First-principles data

Compound & Symmetry & System & Method & Result \\
\hline
NiV$_2$Te$_2$O$_{10}$ & No. 2 & - & r2SCAN+U & net spin moment 0.00 Bohr magnetons per atom \\
Ni2RhTe4 & P-1 & - & r²SCAN & V$_{zz}$(Ni) -5.83 ×10²¹ V/m²; quadrupole asymmetry parameter for nickel 0.30; magnitude of C$_Q$(Ni) 22.8 MHz; highest zero-field quadrupole resonance frequency of the Ni nuclei 11.6 MHz; V$_{zz}$(Rh) -2.57 ×10²¹ V/m²; quadrupole asymmetry parameter for rhodium 0.26 \\
Ca$_6$SnO$_8$ & No. 225 & hole self-trapping & r²SCAN & energy gain upon self-trapping 0.58 eV; energy level above the valence band maximum 1.72 eV; lattice distortion energy 1.14 eV \\
Nb$_3$MoCu$_2$Al$_6$ & No. 156 & +4.5% shear strain between [11-20] and [0001] & r²SCAN & average DOS within approximately ±0.4 eV of the Fermi level 0.311 states/eV per atom; strain energy 10.96 meV atom⁻¹; shear stress 5.222 GPa \\